DFT results

| Formula | Space group | Method | Result |
|---|---|---|---|
| InGa2AlP2As2 | Cm | MACE-MPA-0 (machine-learned potential) | unit cell volume 376.3 Å³; number of formula units Z 2 |
| Co2 Ga1 Ir2 Ti2 Zn1 | P-4m2, #115 | PET-OMat-S (machine-learned potential) | cell volume 108.3 Å³; number of formula units Z 1; volume per atom 13.54 Å³ |
| ScTiCo4Ga6 | Amm2 | vdW-DF-cx | unit cell volume (Z = 2) 340.3 Å³; volume per atom 14.18 Å³ |
| rock salt TaC | Fm-3m, #225 | rev-vdW-DF2 | unit-cell volume 88.01 Å³; number of atoms in the cell 8 |
| Ge3 Sr2 Zn5 | Ibam, #72 | r²SCAN | cell volume (40 atoms) 797.2 Å³ |
| Ta3 Te5 | C2/m, #12 | r2SCAN+rVV10 | volume of the unit cell 823.0 Å³; number of formula units Z 4 |
| GeIn2Te4 | R-3m | PBEsol | volume of the unit cell (hexagonal axes, 21 atoms) 590.8 Å³; volume per atom 28.14 Å³ |
| In3Al4Sb7 | R3m | r2SCAN+D3(BJ)-ATM | unit cell volume (hexagonal axes) 1320 Å³; number of atoms in the cell 42; volume per atom 31.42 Å³ |
| GaScO3 | R32 | MACE-MPA-0 (machine-learned potential) | unit-cell volume (hexagonal axes) 329.7 Å³; number of atoms in the cell 30 |
| As1 Ir1 O5 | P-1, #2 | r2SCAN+rVV10 | volume of the conventional unit cell (14 atoms) 138.9 Å³; volume per atom 9.920 Å³ |
| As8 Cd3 Si4 Zn1 | C2, #5 | PBEsol | conventional cell volume 741.3 Å³; number of formula units Z 2 |
| Ge1 Pd2 | I4/mmm, #139 | r2SCAN-L | unit cell volume 101.0 Å³; number of atoms in the cell 6; volume per atom 16.83 Å³ |